Task: estimate the LDA result for tin disulfide (R-3m) (uniaxially strained by +2.4% along [1-100]).
Answer: energy difference ΔE with respect to the unstrained lattice 4.471 meV per atom and uniaxial normal stress (compression negative) 2.647 GPa

Task: estimate the PET-MAD-S 1.6 (machine-learned potential) result for Mo3Al2C (P4_132) ((110) plane strained biaxially by +3%, remaining dimensions unchanged).
Answer: energy difference ΔE with respect to the unstrained lattice 38.23 meV per atom and mean biaxial stress (tension positive) 14.26 GPa